DFT results

Task: estimate the PBEsol result for monoclinic Al2 N4 Zn1 Zr1 (#6).
Answer: unit-cell volume (Z = 1) 95.41 Å³

Task: estimate the PET-OMATPES (a learned potential that was trained on r2SCAN), at its own relaxed structure and not DFT's result for cubic Rb2S.
Answer: unit-cell volume 471.7 Å³, number of formula units Z 4 and volume per atom 39.31 Å³